CuLaPdY in F$\bar{4}$3m, no. 216 | DFT-HSE06 | conventional cell volume (Z = 4) 372.5 Å³